Cs$_{2}$RbPuO$_{5}$ (cesium rubidium plutonium oxide) (space group Immm, orthorhombic)
functional: r2SCAN shifted to the HSE06 gap
absorption threshold for vertical transitions at α = 1 μm⁻¹: 3.33 eV
theoretical excess of the optical onset over the energy gap: 0.22 eV
absorption threshold for vertical transitions at α = 10 μm⁻¹: 3.43 eV
α at 589 nm (direct transitions only): 0.00 per μm
ideal solar cell efficiency for a 0.5 μm thick absorber with direct absorption only: 2.1 %

Fm-3m PbS(100) on F-43m ErAuSn(100)
functional: r2SCAN+rVV10
interface separation energy: 0.78 J m⁻²
shortest nearest-neighbour distance across the interface: 2.60 Å